intermetallic Pt3Cd (Pm-3m, #221) by r2SCAN meta-GGA -> Drude plasma energy (mean over directions) 6.381 eV, resistivity times mean free path, ρλ (mean over directions) 6.664 10⁻¹⁶ Ω m²
intermetallic TaPtCuZn (F-43m, #216) by r2SCAN meta-GGA (remark: doubtful: two programs disagree under PBEsol) -> Drude plasma energy (mean over directions) 1.986 eV